{"compound": "Al", "space_group": "I4/mmm", "method": "r²SCAN", "formation energy [eV/atom]": 0.09}
{"compound": "a-HfTiOx (Hf:Ti = 59:41)", "method": "r2SCAN+rVV10", "remark": "a learned potential made the glass", "vibrational specific heat (harmonic, T = 500 K) [J/g·K]": 0.422, "vibrational specific heat (harmonic, T = 600 K) [J/g·K]": 0.437}